Task: estimate the r²SCAN + spin-orbit coupling result for holes in CsSCN (Pnma).
Answer: S (900 K, doping 1e+18 cm⁻³) 830 uV/K, S (900 K, doping 1e+19 cm⁻³) 632 uV/K, S (900 K, doping 1e+20 cm⁻³) 433 uV/K and S (900 K, doping 1e+21 cm⁻³) 232 uV/K

Task: estimate the HSE06 + spin-orbit coupling result for holes in Zn8TeSe7 (F-43m).
Answer: S (900 K, doping 1e+18 cm⁻³) 642 uV/K, S (900 K, doping 1e+19 cm⁻³) 445 uV/K, S (900 K, doping 1e+20 cm⁻³) 253 uV/K and S (900 K, doping 1e+21 cm⁻³) 96 uV/K

Task: estimate the r²SCAN + spin-orbit coupling result for holes in CdS (R3m).
Answer: S (900 K, doping 1e+18 cm⁻³) 735 uV/K, S (900 K, doping 1e+19 cm⁻³) 537 uV/K, S (900 K, doping 1e+20 cm⁻³) 340 uV/K and S (900 K, doping 1e+21 cm⁻³) 160 uV/K

Q: What does r²SCAN + spin-orbit coupling give for holes in CaSn4Te5 (I4/mmm) (remark: The undoped crystal's own electrons and holes change the coefficient by 10 μV/K or more up to 10¹⁹ per cm³ at 600 K and up to 10¹⁹ at 900 K, and the second set's often at heavier doping and lower temperature too. Those values hang on the gap, and on giving electrons and holes the same relaxation time. r2SCAN usually makes a gap too narrow. HSE06 gives these bands a gap of 0.32 eV)?
A: The S (900 K, doping 1e+18 cm⁻³) is 95 uV/K, the S (900 K, doping 1e+19 cm⁻³) is 171 uV/K, the S (900 K, doping 1e+20 cm⁻³) is 182 uV/K and the S (900 K, doping 1e+21 cm⁻³) is 71 uV/K.

Q: What does r²SCAN + spin-orbit coupling give for electrons in Na2YbCdSb2 (Pmc2_1) (remark: The undoped crystal's own electrons and holes change the coefficient by 10 μV/K or more up to 10²⁰ per cm³ at 300 K, up to 10²⁰ at 600 K and up to 10²¹ at 900 K, and the second set's often at heavier doping and lower temperature too. Those values hang on the overlap, and on giving electrons and holes the same relaxation time. r2SCAN can close a real gap. HSE06 gives these bands a gap of 0.68 eV)?
A: The S (900 K, doping 1e+18 cm⁻³) is -114 uV/K, the S (900 K, doping 1e+19 cm⁻³) is -114 uV/K, the S (900 K, doping 1e+20 cm⁻³) is -112 uV/K and the S (900 K, doping 1e+21 cm⁻³) is -92 uV/K.

Q: What does r²SCAN + spin-orbit coupling give for electrons in Ba3Ge6O9N4 (P3)?
A: The S (900 K, doping 1e+18 cm⁻³) is -521 uV/K, the S (900 K, doping 1e+19 cm⁻³) is -325 uV/K and the S (900 K, doping 1e+20 cm⁻³) is -147 uV/K.

Task: estimate the r²SCAN + spin-orbit coupling result for electrons in BaAuP (P6_3/mmc) (remark: The undoped crystal's own electrons and holes change the coefficient by 10 μV/K or more up to 10²⁰ per cm³ at 300 K, up to 10²⁰ at 600 K and up to 10²¹ at 900 K, and the second set's often at heavier doping and lower temperature too. Those values hang on the overlap, and on giving electrons and holes the same relaxation time. r2SCAN can close a real gap).
Answer: S (900 K, doping 1e+18 cm⁻³) -32 uV/K, S (900 K, doping 1e+19 cm⁻³) -34 uV/K, S (900 K, doping 1e+20 cm⁻³) -49 uV/K and S (900 K, doping 1e+21 cm⁻³) -77 uV/K

Task: estimate the HSE06 + spin-orbit coupling result for electrons in BiScO4 (P2/c).
Answer: S (900 K, doping 1e+18 cm⁻³) -566 uV/K, S (900 K, doping 1e+19 cm⁻³) -370 uV/K, S (900 K, doping 1e+20 cm⁻³) -197 uV/K and S (900 K, doping 1e+21 cm⁻³) -91 uV/K